{"compound": "CsCl-type CsI", "system": "V_Cs migration, q = -1", "method": "CCSD(T) embedded in RPA+", "remark": "not checked against measurements", "energy barrier of the shortest elementary jump (4.62 Å) [eV]": 0.38}